Calculations on SrN2 (Immm) with DFT-r2SCAN yield a ρ of 3.83 g cm⁻³ and a cohesive energy Ec of 4.36 eV/atom.